Calculated properties

Br₁₂Ca₅Sn [C2/m, #12] by r2SCAN+rVV10 -> number of 5s electrons per tin atom in filled states 2.0, normalized first moment of the occupied Sn 5s projected density of states about the VBM -4.77 eV, number of 5p electrons per tin atom in filled states 1.5, number of 4p electrons per bromine atom in filled states 5.7, normalized first moment of the occupied Br 4p projected density of states about the VBM -2.20 eV
Ga3As2Sb [P3m1] by r2SCAN-L -> volume per atom 24.9 Å^3/atom
ErNiRu [Imma] by PBEsol+DMFT at 600 K with a fixed double counting, paramagnetic (remark: 4f levels left out; 4f moments left out) -> paramagnetic DMFT band gap 0.0 eV, m*/m_DFT from DMFT 1.26, DMFT Sommerfeld coefficient C_el/T per formula unit 7.8 mJ/(mol K²), instantaneous local moment (DFT+DMFT) 1.512 Bohr magnetons, DMFT local moment m_loc on long timescales 0.10 Bohr magnetons
Au₈Cu₂Mn [C2/m, #12], -1.5% equibiaxial strain in (100) by HSEsol -> density of states within about 0.4 eV of the Fermi energy 0.233 states/eV per atom, spin polarisation near the Fermi level -3.48 %, maximum spin magnetic moment on a single atom 4.487 Bohr magnetons